Computed values

## In2SnGeTe6 (space group P31m, #157)
HSE06+D3(BJ) results
conduction-band effective mass: 0.32 m0

## CaZnO2 (space group I41/amd, #141)
GGA-PBEsol results
conduction-band effective mass: 0.33 m0

## Na2TiSb2S6 (space group C2/m, #12)
r²SCAN results
conduction-band effective mass: 3.60 m0

## LuMnF5 (space group C2/c, #15)
r2SCAN+U results
conduction-band effective mass: 0.60 m0

## ScSeF (space group P4/nmm)
GGA-PBEsol results
conduction-band effective mass: 0.47 m0

## RaMnCl5 (space group Cc, #9)
r2SCAN+U+rVV10 results
conduction-band effective mass: 4.10 m0

## TlAgGa2Cl8 (space group R-3, #148)
r2SCAN+rVV10 results
conduction-band effective mass: 0.82 m0

## Li4AgCl5 (space group P3m1, #156)
r²SCAN results
conduction-band effective mass: 0.85 m0

## Sr4SeS3 (space group Pm-3m, #221)
GLLB-SC results
conduction-band effective mass: 0.45 m0

## Cd4MgBeSe5Te (space group Cm)
GGA-PBEsol results
conduction-band effective mass: 0.11 m0

## Sc2MoN4 (space group Fddd, #70)
optB88-vdW results
conduction-band effective mass: 0.39 m0

## Na2YNpTe4 (space group P2/m, #10)
r2SCAN+rVV10 results
conduction-band effective mass: 0.53 m0

## C8H6Se2 (space group P21/c, #14), at the lattice parameters of C8H6S2
r2SCAN+D4 results
remark: doubtful
conduction-band effective mass: 1.93 m0

## Sr2AlBiO6 (space group I4/m, #87)
GGA-PBEsol results
conduction-band effective mass: 0.38 m0

## In2SeS2 (space group R-3m, #166)
HSE06 with spin-orbit coupling where it matters, over all directions results
conduction-band effective mass: 0.26 m0

## Rb2KAg3Bi2 (space group R-3m, #166)
r2SCAN+rVV10 results
conduction-band effective mass: 0.30 m0

## Ca3HfMn2O9 (space group P-3m1, #164)
GGA-PBEsol results
remark: doubtful
conduction-band effective mass: 3.19 m0

## Na2Pb3UTe6 (space group C2/m, #12)
r2SCAN+rVV10 results
conduction-band effective mass: 9.00 m0

## NaCaBeCl5 (space group C2/c, #15)
r2SCAN+rVV10 results
conduction-band effective mass: 0.48 m0

## Ba2VCl6 (space group P21/c, #14)
r2SCAN+U+rVV10 results
conduction-band effective mass: 15.00 m0

## RbBaHgSb (space group F-43m, #216)
GGA-PBEsol results
conduction-band effective mass: 0.18 m0

## ZnHfN2 (space group I41/amd, #141)
r²SCAN results
conduction-band effective mass: 0.38 m0

## Sn2OBrF (space group Cmme, #67)
r²SCAN results
conduction-band effective mass: 0.35 m0

## BiSbGa2O6 (space group Cm, #8)
GGA-PBEsol results
conduction-band effective mass: 0.40 m0

## Ag2InAlO4 (space group P-3m1, #164)
r²SCAN results
conduction-band effective mass: 0.38 m0

## C6H4BCl3N2Se (space group C2/m), at 3 GPa
r2SCAN+rVV10 results
conduction-band effective mass: 2.39 m0

## Cs3KTe2O8 (space group P-3m1, #164)
r²SCAN results
conduction-band effective mass: 0.63 m0

## C18H12O4S4 (space group P-1, #2)
r2SCAN+rVV10 results
conduction-band effective mass: 2.90 m0

## BaTeF6 (space group C2/m, #12)
r²SCAN results
remark: doubtful
conduction-band effective mass: 1.34 m0

## Tl4ZrSe4 (space group C2/m)
r2SCAN+rVV10 results
remark: doubtful
conduction-band effective mass: 0.60 m0

## EuMgH4 (space group Cmc21, #36)
r²SCAN results
conduction-band effective mass: 0.90 m0

## NaAgTeI6 (space group R3, #146)
TASK results
remark: doubtful
conduction-band effective mass: 2.53 m0